| Formula | Symmetry | Method | Result |
|---|---|---|---|
| Ba | Im-3m | LDA | cell volume 107.1 Å³; number of atoms in the cell 2 |
| cuprous aluminate | #122 | r2SCAN | cell volume 174.7 Å³; number of formula units Z 4 |
| In2PSb | R3m | PBE | cell volume (hexagonal axes) 375.5 Å³; number of formula units Z 3 |
| Sn2TiS2Se4 | #156 | rVV10 | cell volume 220.3 Å³; number of atoms in the cell 9; volume per atom 24.48 Å³ |
| α-titanium nitride bromide | #59 | MACE-MPA-0+D3(BJ) (machine-learned potential) | cell volume 108.2 Å³; number of atoms in the cell 6; volume per atom 18.03 Å³ |
| Ga3AlBAs5 | #160 | HSE06 | cell volume (hexagonal axes, 30 atoms) 632.5 Å³; volume per atom 21.08 Å³ |
| B2 IrAl | #221 | r2SCAN-L | cell volume 27.14 Å³; number of atoms in the cell 2 |
| AuInSn2 | P4mm | PBEsol | cell volume 92.70 Å³; number of formula units Z 1; volume per atom 23.17 Å³ |